Computed values

CaTi4S8 [C2/m] was studied in DFT (r2SCAN), where its 44 component of the elastic stiffness tensor in Voigt notation equals 15.7 GPa, its 55 component of the elastic stiffness tensor in Voigt notation equals 17.6 GPa, its 66 component of the elastic stiffness tensor in Voigt notation equals 50.4 GPa, its 15 component of the elastic stiffness tensor in Voigt notation equals -1.9 GPa, its 25 component of the elastic stiffness tensor in Voigt notation equals 0.7 GPa and its 35 component of the elastic stiffness tensor in Voigt notation equals 1.1 GPa. Within DFT (r2SCAN), Ca₂TiSnSi₂O₁₀ [P1̄] is found to have a 44 component of the elastic stiffness tensor in Voigt notation of 76.2 GPa, a 55 component of the elastic stiffness tensor in Voigt notation of 72.9 GPa, a 66 component of the elastic stiffness tensor in Voigt notation of 84.0 GPa, a 14 component of the elastic stiffness tensor in Voigt notation of -5.5 GPa, a 15 component of the elastic stiffness tensor in Voigt notation of 36.6 GPa and a 16 component of the elastic stiffness tensor in Voigt notation of -51.0 GPa. Within DFT (r2SCAN), La₃Cu₂Al₄ intermetallic [C2/m] is found to have a 11 component of the elastic stiffness tensor in Voigt notation of 86.9 GPa, a 12 component of the elastic stiffness tensor in Voigt notation of 49.1 GPa, a 13 component of the elastic stiffness tensor in Voigt notation of 46.4 GPa, a 22 component of the elastic stiffness tensor in Voigt notation of 124 GPa, a 23 component of the elastic stiffness tensor in Voigt notation of 28.9 GPa and a 33 component of the elastic stiffness tensor in Voigt notation of 99.0 GPa. Within DFT (r2SCAN), IrSbP [P2₁/c] is found to have a 11 component of the elastic stiffness tensor in Voigt notation of 305 GPa, a 12 component of the elastic stiffness tensor in Voigt notation of 82.8 GPa, a 13 component of the elastic stiffness tensor in Voigt notation of 86.5 GPa, a 22 component of the elastic stiffness tensor in Voigt notation of 379 GPa, a 23 component of the elastic stiffness tensor in Voigt notation of 74.3 GPa and a 33 component of the elastic stiffness tensor in Voigt notation of 321 GPa.